Simulation summary

## gallium bismuthide (Pnnm)
HSE06 with spin-orbit coupling results
band gap by HSE06 with spin-orbit coupling: 0.00 eV
inversion energy by HSE06 (negative if inverted): -0.42 eV

## hafnium pentatelluride (Cmcm)
HSE06 with spin-orbit coupling results
band gap by HSE06 with spin-orbit coupling: 0.05 eV